orthorhombic Pb$_{2}$HfSnO$_{6}$ [Imm2, No. 44] by DFT (r2SCAN) → unit cell volume (20 atoms) 300.6 Å³
Ag5CuCl8 [I-4] by r2SCAN+U+rVV10 → cell volume V 619.6 Å³, number of atoms in the cell 28
tetragonal Ba$_{4}$Sr$_{8}$MgIn$_{3}$ [I4mm, No. 107] by DFT (PBEsol) → cell volume (Z = 2) 1421 Å³
orthorhombic NaBi$_{3}$O$_{4}$Br$_{2}$ [Amm2, No. 38] by DFT (r2SCAN) → unit-cell volume 393.4 Å³, number of atoms in the cell 20
rhombohedral InGa$_{2}$AlS$_{6}$ [R3, No. 146] by DFT (PBEsol) → cell volume V (hexagonal axes) 559.9 Å³, number of atoms in the cell 30
rhombohedral Sc$_{4}$CoAg$_{2}$Ga [R-3m, No. 166] by DFT (PBEsol) → unit-cell volume (hexagonal axes) 429.0 Å³, number of formula units Z 3, volume per atom 17.87 Å³
orthorhombic FeOCl [Pca2$_{1}$, No. 29] by r2SCAN+rVV10 → unit cell volume 238.0 Å³, number of formula units Z 4
Zr2S3 [R-3] by DFT (r2SCAN) → cell volume (hexagonal axes, Z = 6) 633.0 Å³, volume per atom 21.10 Å³
orthorhombic CsKNiAs$_{2}$ [Cmcm, No. 63] by DFT (r2SCAN) → volume of the conventional unit cell 573.4 Å³, number of atoms in the cell 20
tetragonal ScAuAg [P4/mmm, No. 123] by PET-OMAD-S (machine-learned potential) → unit cell volume 107.0 Å³, number of formula units Z 2
orthorhombic TaNb [Cmme, No. 67] by DFT (PBE) → unit cell volume 145.6 Å³, number of formula units Z 4
monoclinic Pt$_{4}$Ni$_{4}$Ge$_{3}$Sn$_{5}$ [Pm, No. 6] by MACE-MPA-0 (machine-learned potential) → cell volume V 287.6 Å³, number of atoms in the cell 16, volume per atom 17.97 Å³